Calculated properties

At the DFT-PBEsol level, CuAl2-type FeGe2 shows a magnetization μ_0M (PBEsol) of 0.00 T.
According to DFT-r2SCAN, LuWO4 [P2/c, no. 13] (+0.8% biaxial strain in the (010) plane) has a lowest zone-centre optic mode frequency (negative when imaginary) of 83.12 cm⁻¹.
At the r2SCAN+rVV10 level, SrCaMgP2 [Cmc21, no. 36] shows a calculated band gap of 1.41 eV.
At the DFT-r2SCAN level, Na3LaU2S6 [C2/m, no. 12] shows a spontaneous magnetization of 0.24 T.
According to DD-RSH-CAM, iridium incorporated on the zirconium sublattice in ZrO2 [P42/nmc, no. 137] has a (0/-) defect level above the top of the valence band of 3.63 eV, a (0/-) defect level below the bottom of the conduction band of 3.03 eV, a (-/3-) defect level above the top of the valence band of 4.24 eV and a (-/3-) defect level below the bottom of the conduction band of 2.42 eV.
At the DFT-r2SCAN level, Co3Ni13 [Amm2] shows an atomic volume of 10.6 Å³/atom.
According to Hartree-Fock, NaAu3ZrTe4 [P-42m, no. 111] (remark: doubtful: it includes the strain energy of another functional's geometry) has a ΔE vs. P-43m order of 166.3 meV/atom.
At the DFT-r2SCAN level, Ta11Cr [Cmmm, no. 65] (at 8 GPa) shows a longest Cr bond length in the first coordination shell of 2.763 Å and a volumetric change of -3.578 %.
At the DFT-r2SCAN level, the (0001) surface of Nd2Zn15Ge2 [R-3m] shows a γ_surf of 1.06 J/m2.
According to DFT-r2SCAN, La4Ni3RuSi4 [P-4m2, no. 115] (remark: metallic, and in good metals electrons carry most of the heat) has a B/G ratio of 1.90, a speed of longitudinal sound waves of 3.79 km s⁻¹, a shear wave velocity of 2.11 km s⁻¹, an average speed of sound of 2.35 km s⁻¹, a Debye temperature of 255 K and a κ_min of 0.59 W/mK.
According to r2SCAN+U, LiCo2O4 [P2/m, no. 10] has a Co 3d orbital occupancy per atom of 7.0, a normalized first moment of the occupied Co 3d projected density of states about the VBM of -2.91 eV, an O 2p orbital occupancy per atom of 4.9 and a normalized first moment of the occupied O 2p projected density of states about the VBM of -3.28 eV.
At the SOGGA11 level, K2NaAuO [P4/mmm, no. 123] shows a lowest zone-centre optic mode frequency (negative when imaginary) of -133.7 cm⁻¹.
According to DFT-r2SCAN, SrCaCu [C2/m, no. 12] has an imaginary part of the interband dielectric function at 0.5 eV of 80, an imaginary part of the interband dielectric function at 0.75 eV of 49, an imaginary part of the interband dielectric function at 1 eV of 27, an imaginary part of the interband dielectric function at 1.25 eV of 16, an imaginary part of the interband dielectric function at 1.5 eV of 10 and an imaginary part of the interband dielectric function at 2 eV of 5.5.
At the r2SCAN shifted to the HSE06 gap level, BaEuCu2Se2F2 [P4mm, no. 99] shows a static refractive index n(0) of 2.30, a high-frequency dielectric constant ε∞ of 5.28, an index of refraction at 589 nm of 2.44, a long-wavelength birefringence of 0.127, a birefringence at a wavelength of 589 nm of 0.180 and a direct absorption onset at α = 1 μm⁻¹ of 2.46 eV.
According to DFT-r2SCAN, Ca2Al3Ge [Pmm2, no. 25] has an interband ε2 averaged over 800–2500 nm of 9.1.
At the r2SCAN+rVV10 with HSE06 band edges level, interstitial Se in Sr4SeS3 [C2/m] shows a number of unpaired spins in charge state +2 of 0.00, a number of unpaired spins in charge state +1 of 1 and a number of unpaired spins in charge state 0 of 0.00.
At the r2SCAN+rVV10 level, Ba2CaLaS4 [P2/m, no. 10] shows an E_form of -2.42 eV per atom.
At the HSE06 + spin-orbit coupling level, holes in YHSe [P-6m2] shows a thermopower at 600 K for a doping level of 1e+18 cm⁻³ of 431 uV/K, a thermopower at 600 K for a doping level of 1e+19 cm⁻³ of 239 uV/K and a thermopower at 600 K for a doping level of 1e+20 cm⁻³ of 88 uV/K.
According to r2SCAN+rVV10, a film of trigonal MgI2(0001) on tetragonal GeO2(100) has a work of separation per unit area of 0.194 J/m2, a shortest interatomic distance across the interface of 3.26 Å and an interfacial dipole energy of -0.140 eV.
At the DFT-r2SCAN level, CaMg4Ga2 [P42/mnm, no. 136] shows an atomic volume of 22.5 Å³/atom.
According to DFT-r2SCAN, Nb5Pd [Cmmm] (remark: metallic, and in good metals electrons carry most of the heat) has a B/G ratio of 3.01, a speed of longitudinal sound waves of 5.42 km s⁻¹, a shear wave velocity of 2.60 km s⁻¹, an average speed of sound of 2.93 km s⁻¹, a Debye temperature of 336 K and a κ_min of 0.88 W/mK.
At the DFT-PBEsol level, ordered Cs0.4Rb0.6H [C2/m, no. 12] shows a lowest zone-centre optic mode frequency (negative when imaginary) of 23.37 cm⁻¹, a mean electronic dielectric constant ε∞ of 3.075 and a directionally averaged long-wavelength refractive index of 1.754.
At the DFT-r2SCAN level, K2BaRhO4 [I-4m2] shows an atomic volume of 17.4 Å³/atom.
At the DFT-r2SCAN level, ErMn6Sn6 [P6/mmm] shows an atomic volume of 19.2 Å³/atom.